DFT results

CoNi2Cu (Pmm2) / MACE-MPA-0 (machine-learned potential) / unit-cell volume 44.80 Å³ / number of formula units Z 1
orthorhombic HfScGe₂ (Amm2) / r²SCAN / unit-cell volume (8 atoms) 148.2 Å³
orthorhombic Au₄Nb₃TaLa₂ (C222) / r²SCAN / unit-cell volume (20 atoms) 437.9 Å³
AuLaO2 (P63/mmc) / PET-MAD-S 1.6 (machine-learned potential) / unit-cell volume 129.0 Å³ / number of formula units Z 2
Gd3CuAl5 (P-62m) / r²SCAN / unit-cell volume (Z = 1) 186.3 Å³
monoclinic MgKSiP₂ (C2/m) / r2SCAN+rVV10 / unit-cell volume 451.4 Å³ / number of atoms in the cell 20
trigonal Zn₃Sb₂ (trizinc diantimonide) (P3̄m1) / PET-OMAD-S (machine-learned potential) / unit-cell volume (5 atoms) 107.0 Å³
orthorhombic AgCu₃ (Pmmn) / GGA-PBEsol / unit-cell volume 101.7 Å³ / number of atoms in the cell 8 / volume per atom 12.72 Å³
trigonal ordered ZrS₁.₅Te₀.₅ (P3m1) / BEEF-vdW / unit-cell volume (6 atoms) 160.5 Å³ / volume per atom 26.75 Å³
tetragonal ZnSr₂N₂ (I4/mmm) / r²SCAN / unit-cell volume 189.6 Å³ / number of formula units Z 2
orthorhombic InCuPt₁₄ (Amm2) / r²SCAN / unit-cell volume 490.9 Å³ / number of formula units Z 2
orthorhombic GaAgSc (Imm2) / HSE06 / unit-cell volume (Z = 4) 224.5 Å³
trigonal POF₃ (phosphorus oxyfluoride) (P3̄m1) / r2SCAN+rVV10 / unit-cell volume 244.1 Å³ / number of atoms in the cell 10
monoclinic MoTiS₄ (Pm) / HSE06+D3(BJ) / unit-cell volume 101.9 Å³ / number of formula units Z 1
AgInZnGeTe4 (I-4) / PET-OMAD-S (machine-learned potential) / unit-cell volume (Z = 2) 524.2 Å³
trigonal Nb₂WTa₂C₅ (P3m1) / PET-OMat-S (machine-learned potential) / unit-cell volume 114.4 Å³ / number of formula units Z 1
La3GaO (Pm-3m) / r2SCAN+SOC / unit-cell volume (5 atoms) 125.6 Å³
cubic lutetium dihydride / HSE06 / unit-cell volume (12 atoms) 127.0 Å³
hexagonal HoCsS₂ (P6₃/mmc) / r2SCAN+rVV10 / unit-cell volume (8 atoms) 225.2 Å³ / volume per atom 28.15 Å³
2H-silver aluminate / r2SCAN+rVV10 / unit-cell volume 87.28 Å³ / number of atoms in the cell 8 / volume per atom 10.91 Å³
BaLa2PdO5 (P4/mbm) / GGA-PBEsol / unit-cell volume 275.5 Å³ / number of formula units Z 2 / volume per atom 15.31 Å³
tetragonal PTO (P4mm) / HSE06 / unit-cell volume 67.65 Å³ / number of atoms in the cell 5
TaRuCoAl (P4mm) / PET-OMat-S (machine-learned potential) / unit-cell volume 56.31 Å³ / number of formula units Z 1
tetragonal Pb₅AgLa (P4/mmm) / PET-OMAD-S (machine-learned potential) / unit-cell volume 202.8 Å³ / number of atoms in the cell 7
Sc2InN3 (P-3m1) / r²SCAN / unit-cell volume 70.75 Å³ / number of formula units Z 1
Ti2PtNiSi4 (Pm) / GGA-PBEsol / unit-cell volume (8 atoms) 116.1 Å³
tetragonal TaTl₂SI₅ (I4mm) / LDA / unit-cell volume (Z = 2) 598.0 Å³
cubic ZrCo₂Sc (Fm3̄m) / HSE06 / unit-cell volume 265.5 Å³ / number of formula units Z 4
CdCoOS (P4/nmm) / GGA-PBEsol / unit-cell volume 117.0 Å³ / number of atoms in the cell 8
rhombohedral GaP (gallium phosphide) (R3̄m) / GFN1-xTB (tight binding) / unit-cell volume (hexagonal axes, 12 atoms) 282.7 Å³
tetragonal Mo₅Ta₃ (I4mm) / EAM (force field) / unit-cell volume 261.8 Å³ / number of formula units Z 2 / volume per atom 16.36 Å³
orthorhombic La₂SbS (Imma) / MACE-MPA-0 (machine-learned potential) / unit-cell volume (Z = 8) 969.0 Å³